LaCu₂Zn₂ in I4/mmm by r²SCAN => unit-cell volume (Z = 2) 181.0 Å³, volume per atom 18.10 Å³
LaPd3B in Pm-3m by r²SCAN => unit-cell volume (Z = 1) 84.70 Å³
MoSi₂C₃ in Imm2 by MACE-MPA-0 (machine-learned potential) => unit-cell volume 137.6 Å³, number of formula units Z 2
MnPd7 in P-6m2 by r²SCAN => unit-cell volume (Z = 1) 120.1 Å³